| compound | symmetry | theory | result |
|---|---|---|---|
| NiPt$_3$Te$_4$ | Fmmm | LDA | volume of the conventional unit cell 795.3 Å³; number of formula units Z 4 |
| cadmium selenide (CdSe) | Fm$\bar{3}$m | vdW-DF-cx | unit-cell volume (Z = 4) 182.2 Å³; volume per atom 22.78 Å³ |
| FePtNi$_2$ | Pmm2 | SevenNet-l3i5 (machine-learned potential) | conventional cell volume 149.6 Å³; number of atoms in the cell 12 |
| BiSF | P3m1 | PBEsol+D3(BJ) | volume of the unit cell (Z = 1) 56.00 Å³ |
| PaTc | Pm$\bar{3}$m | GGA-PBE | cell volume V 40.68 Å³; number of formula units Z 1 |
| Ir$_6$GaAl$_5$ | Cmmm | r²SCAN | cell volume (24 atoms) 323.5 Å³; volume per atom 13.48 Å³ |
| Lu$_2$ScZn$_9$ | P$\bar{3}$m1 | RPBE | unit cell volume 218.9 Å³; number of atoms in the cell 12; volume per atom 18.24 Å³ |
| Ba$_4$HgSi | P2$_1$/m | GGA-PBEsol | volume of the conventional unit cell 455.0 Å³; number of atoms in the cell 12; volume per atom 37.92 Å³ |